Simulation summary

MgNiRuSi (magnesium nickel ruthenium silicide) [F-43m, No. 216]
functional: r2SCAN
mean Bader atomic volume of magnesium: 4.5 Å3
mean Bader atomic volume of nickel: 13.4 Å3
mean Bader atomic volume of ruthenium: 19.0 Å3
mean Bader atomic volume of silicon: 12.8 Å3

La₂Zn₂Ge (lanthanum zinc germanide) [C2/m, No. 12]
functional: r2SCAN
mean Bader atomic volume of lanthanum: 24.3 Å3
mean Bader atomic volume of zinc: 21.2 Å3
mean Bader atomic volume of germanium: 27.9 Å3